Simulation summary

Q: What does r2SCAN meta-GGA give for NaBaPdH3 [P63/mmc]?
A: The net moment per formula unit is 0.00 μB.